| Formula | Space group | Case | Method | Remark | Result |
|---|---|---|---|---|---|
| Al2Te2ClBr | Cm, no. 8 | - | BLYP+D3 | without LO-TO splitting | highest optical phonon frequency at Γ 497 cm⁻¹ |
| PdNb9S16 | P-3m1, no. 164 | - | r2SCAN | - | formation enthalpy -1.2 eV/atom |
| Ba2Mn3As2O2(001) | I4/mmm, no. 139 | As-terminated, with 2 Mn beneath and, on the other side, Ba-terminated, with MnO2 beneath | r2SCAN | - | avg. surface energy γs 1.14 J/m2; average tensile surface stress (τ11 + τ22)/2 0.3 N/m |
| Ba2(CN2)Br2 | C2/m, no. 12 | - | r²SCAN+rVV10 | - | formation energy relative to the convex hull 0.0 meV per atom; cohesive energy (E_coh) 5.20 eV/atom; ρ 4.29 g/cm^3 |